Computed values

| crystal | space group | method | remark | result | measured |
|---|---|---|---|---|---|
| Ni(ClO4)2 | R-3 | r2SCAN+rVV10 | - | formation enthalpy -0.19 eV per atom | - |
| Al₃Fe₄Ge | No. 123 | r²SCAN | - | density of states at the Fermi level 0.63 per eV per atom | - |
| scheelite-type AsO₄Pr | - | r²SCAN | without LO-TO splitting | highest optical phonon frequency at Γ 834 cm^-1 | - |
| Ca3Zr2SnN6 | C2/m | r²SCAN | - | highest lattice vibrational frequency 631 cm^-1; highest zone-centre LO frequency 616 cm^-1; mean phonon frequency 326 cm^-1; equivalent Debye temperature for the first phonon frequency moment 625 K; largest phonon DOS gap 0 cm^-1; vibrational zero-point energy 60.6 meV/atom | - |
| Ba₄P | No. 43 | r2SCAN+rVV10 | - | V/N 53.7 Å^3/atom | - |
| KCrSe2 | R-3m | r²SCAN | - | √⟨u²⟩ per Cartesian component for K at 298 K 0.124 Å; √⟨u²⟩ per Cartesian component for Cr at 298 K 0.083 Å; √⟨u²⟩ per Cartesian component for Se at 298 K 0.088 Å | - |
| cubic BaF₂ | - | r2SCAN0 | - | calculated electronic band gap 9.89 eV | band gap = 10.6 eV |
| As₂Tl | No. 191 | DFT-LDA | - | c44 23.28 GPa | - |
| InPdY₂ | No. 123 | r²SCAN | - | n(Y 4d) per atom summed over filled states 2.0; occupied Y 4d band centre relative to EF -2.18 eV; n(Pd 4d) per atom summed over filled states 9.3; occupied Pd 4d band centre relative to EF -3.39 eV; n(In 5s) per atom summed over filled states 1.2; occupied In 5s band centre relative to EF -5.73 eV | - |
| amorphous N55Si45 at 2.714 g/cm³ | - | r2SCAN+rVV10 | a learned potential made the glass | electronic contribution to the dielectric constant 4.47; static dielectric constant 8.66 | - |
| GaRhZn₃ | No. 198 | r²SCAN | - | spectral reflectance R(λ) at 450 nm 58 %; spectral reflectance R(λ) at 550 nm 53 %; spectral reflectance R(λ) at 633 nm 56 %; spectral reflectance R(λ) at 650 nm 57 % | - |
| As₄CaLaMn₄ | No. 123 | GGA-PBEsol | - | net spin moment 0.74 μB per atom | - |